{"formula": "LaYTa2O8", "sg": "P2/c", "case": "superlattice with a 2 + 2 repeat", "xc": "BLYP", "hole mass (harmonic mean over directions) [m_e]": 2.157}
{"formula": "C7H6FN3O4S2", "sg": "P1", "xc": "optB88-vdW", "remark": "doubtful", "hole mass (harmonic mean over directions) [m_e]": 6.124}
{"formula": "demicheleite-(Cl) (BiSCl)", "sg": "Pnma", "xc": "r2SCAN+D4", "hole mass (harmonic mean over directions) [m_e]": 0.814}
{"formula": "KSc2NbO6", "sg": "R3", "xc": "OFR2", "remark": "doubtful", "hole mass (harmonic mean over directions) [m_e]": 1.961}